DFT results

Crystal, Symmetry, System, Functional, Remark, Result
TaNb2Tc3, P4/mmm, -, r2SCAN meta-GGA, -, lightness (L*) 83; a* (CIELAB colour) 2; b* coordinate in CIELAB colour space 5; chroma C* 5
NaLa2TaO6, P21/c, "+3% uniaxial strain along [100], other dimensions held", r2SCAN meta-GGA, without LO-TO splitting, top zone-centre optical mode 724 cm^-1
Cu2As2O7, C2/c, "N substituting for O (site 1 of 4), 1 in 28", HSE06 hybrid DFT, not the ground state, ΔE_sub 4.5 eV
magnesium dichloride (MgCl2), Fd-3m, -, PBE0, -, εs 5
ZrTaIr2, Pmma, -, r2SCAN meta-GGA, -, mean atoms-in-molecules (AIM) basin volume for Zr 13.3 Å^3; mean atoms-in-molecules (AIM) basin volume for Ta 12.4 Å^3; mean atoms-in-molecules (AIM) basin volume for Ir 21.1 Å^3
La6GeS4, Cmcm, -, r2SCAN+rVV10, -, product of resistivity and electron mean free path along the least favourable axis 47.7 ×10⁻¹⁶ Ω m²; degree of spin polarization of the current -21 %
CrHPO3·2H2O, P2_12_12_1, -, r2SCAN+U, -, conduction-band effective mass along b 2.8 m_e; electron effective mass me* along the c direction 33 m_e
W2NiB2, P4/mbm, -, r2SCAN meta-GGA, -, principal component of the electric field gradient at the tungsten site -9.13 ×10²¹ V/m²; η of the EFG at W 0.18; principal component of the electric field gradient at the nickel site -2.21 ×10²¹ V/m²; η of the EFG at Ni 0.00; magnitude of the Ni quadrupole coupling constant 8.66 MHz; highest Ni NQR frequency 4.33 MHz
CaLa2PdO6, P21/c, -, r2SCAN meta-GGA, -, B0 147 GPa
Hf3Zn2Ga2, Immm, -, r2SCAN meta-GGA, -, "mean ε2 over 800–2500 nm (interband only, no Drude term) 24"
FrAuPuSe3, Cmcm, -, r2SCAN+rVV10, -, electron effective mass along a 3.2 m_e; electron effective mass me* along the c direction 46 m_e
C6H2Br2N2O, P212121, at 1 GPa, BLYP+D3(BJ), -, conduction-band effective mass 3.86 m_e
In0.4375Al0.5625As/Al0.4375Ga0.5625As0.8125Sb0.1875 on InP(110), -, -, HSE06 + spin-orbit coupling, -, conduction band offset (Al0.4375Ga0.5625As0.8125Sb0.1875 relative to In0.4375Al0.5625As) -0.005 eV; valence band offset (In0.4375Al0.5625As relative to Al0.4375Ga0.5625As0.8125Sb0.1875) -0.360 eV; theoretical band gap Eg of In0.4375Al0.5625As 1.497 eV; theoretical band gap Eg of Al0.4375Ga0.5625As0.8125Sb0.1875 1.132 eV
beta-beryllium nitride, -, -, r2SCAN + spin-orbit coupling, -, valence-band spin splitting 0.00 meV; k-linear spin-splitting coefficient of the valence band 0.00 eV Å; conduction-band spin splitting 0.00 meV; linear spin-splitting coefficient of the conduction band 0.00 eV Å
ThFe2B2, P6_222, -, r2SCAN meta-GGA, -, B0 168 GPa
aluminum monoselenide (AlSe), C2/m, -, PET-OMAD-S (machine-learned potential), doubtful: it includes the strain energy of another functional's geometry, E − E(R3m) 40.22 meV atom⁻¹
C12H12Cl2CuN8O8, C2/m, -, HSE06 hybrid DFT, -, magnitude of the largest Cu magnetic moment within atomic spheres 0.73 Bohr magnetons
NiAs-type PtBi, P63/mmc, (20-21) surface, r2SCAN meta-GGA, -, surface energy per unit area 0.8 J m⁻²
Y3CuO, P4/mbm, -, r2SCAN+SOC, -, D(E) averaged from about 0.2 eV below to about 0.2 eV above EF 0.714 states/eV per atom
MgV4Ir5, P4/mmm, -, r2SCAN meta-GGA, -, atomic volume 14 Å³ per atom
Zr4InC2S, P-6m2, -, r2SCAN meta-GGA, -, Zr-4d N(EF) per eV per Zr atom 0.34; In-5s N(EF) per eV per In atom 0.028; In-5p N(EF) per eV per In atom 0.12; C-2p N(EF) per eV per C atom 0.023; S-3p N(EF) per eV per S atom 0.021
perovskite strontium hafnium sulfide, Pnma, S self-interstitial, HSE06 hybrid DFT, further charges may be stable, ε(2+/4+) − Ev 0.28 eV; Ec − ε(2+/4+) 2.04 eV; ε(0/2+) − Ev 0.68 eV; Ec − ε(0/2+) 1.64 eV; ε(2−/0) − Ev 2.21 eV; Ec − ε(2−/0) 0.11 eV
MnFe2B4, Immm, -, r2SCAN meta-GGA, -, Re(ε) at 633 nm 4.2; imaginary permittivity ε″ at 633 nm 24
amorphous Zn69Hf26Si5 oxide, -, -, r2SCAN+rVV10, a learned potential made the glass; this method failed its lab check; its conductivities tend to be low, κ at 300 K in the Allen-Feldman model 0.733 W m⁻¹ K⁻¹; thermal diffusivity at 300 K 0.281 mm²/s
Sr2Ga2O5, Pbca, -, r2SCANh, -, εs 11
chalcopyrite copper gallium telluride, I-42d, -, r2SCAN+rVV10, -, root-mean-square displacement of Cu along one axis at 298 K 0.123 Å; root-mean-square displacement of Ga along one axis at 298 K 0.107 Å; root-mean-square displacement of Te along one axis at 298 K 0.100 Å
I-4 ZnIn2Te4(100) on Pa-3 RuSe2(100), -, -, r2SCAN+rVV10, -, work of interfacial separation 0.776 J m⁻²; shortest interatomic distance across the interface 2.54 Å; interface dipole potential 0.295 eV
"TiS3(001)/Si(100) heterointerface, coincidence cell 3", -, -, r2SCAN+rVV10 with HSE06 band edges, -, valence band offset (TiS3 relative to Si) -0.103 eV; conduction band offset (TiS3 relative to Si) -0.132 eV
SrInAs, P-6m2, -, HSE06 hybrid DFT, -, D(E) averaged from about 0.2 eV below to about 0.2 eV above EF 0.341 states/eV per atom; mean Fermi speed 6.268 10⁵ m/s
rubidium molybdenyl iodate (RbMoO3(IO3)), Pna2_1, "O self-interstitial, host decomposition products as atomic reservoirs", r2SCAN with HSE06 band edges, -, "defect formation energy ΔHD,q (q = 0, EF = EV) 1.58 eV; defect formation energy ΔHD,q (q = -2, EF = EV) 6.15 eV"
C12H20N2O6, P-1, -, r2SCAN+rVV10, -, shear elastic modulus 8.1 GPa; Young's modulus E 20.7 GPa; Poisson ratio (ν) 0.28; ρ 1.49 g/cm^3; bulk modulus of elasticity 13.5 GPa; universal anisotropy 6.0
barium borophosphate (BaBPO5), P3_221, B self-interstitial, r2SCAN with HSE06 band edges, -, Ec − ε(2−/0) 2.67 eV; Ec − ε(3−/2−) 1.14 eV